[LDA] SiSn (P63mc): unit-cell volume (4 atoms) = 105.0 Å³, volume per atom = 26.25 Å³
[r²SCAN] GaNiPt2 (P4/mmm): conventional cell volume (4 atoms) = 55.00 Å³
[PET-OMAD-S+D3(BJ) (machine-learned potential)] MgCa3BaTe5 (Cm): conventional cell volume = 609.5 Å³, number of formula units Z = 2, volume per atom = 30.48 Å³
[PBEsol] HgCd2MgSSe3 (Pm): unit cell volume = 215.1 Å³, number of formula units Z = 1
[MACE-MPA-0 (machine-learned potential)] WGeSi (Cmcm): volume of the unit cell = 172.2 Å³, number of atoms in the cell = 12, volume per atom = 14.35 Å³
[r²SCAN] Sn2NiY (Cmcm): unit cell volume (Z = 4) = 349.8 Å³, volume per atom = 21.86 Å³
[r²SCAN] AlCuNb (I4mm): unit cell volume = 88.14 Å³, number of atoms in the cell = 6, volume per atom = 14.69 Å³
[r2SCAN+rVV10] UC5O6N2H2 (C2/c): conventional cell volume (Z = 8) = 1526 Å³
[LDA] Ac2ZnO4 (I4/mmm): unit cell volume (Z = 2) = 199.5 Å³
[MACE-MPA-0 (machine-learned potential)] ZnGaNi2 (P6_3/mmc): unit cell volume (Z = 2) = 106.0 Å³
[PBE] CrNa2Cl4 (Pbam): unit-cell volume = 327.6 Å³, number of atoms in the cell = 14
[PBE] Ge3STe2 (I4/mmm): conventional cell volume = 297.8 Å³, number of atoms in the cell = 12
[r²SCAN] Zn4S2SeTe (Pm): volume of the conventional unit cell = 180.0 Å³, number of formula units Z = 1
[r2SCAN0] MnP-type cobalt monophosphide: unit-cell volume (Z = 4) = 91.84 Å³
[r2SCAN+rVV10] H3O5Tc (P1): conventional cell volume (Z = 2) = 197.6 Å³, volume per atom = 10.98 Å³
[r²SCAN] Nb5Te4 (I4/m): unit cell volume = 399.4 Å³, number of atoms in the cell = 18, volume per atom = 22.19 Å³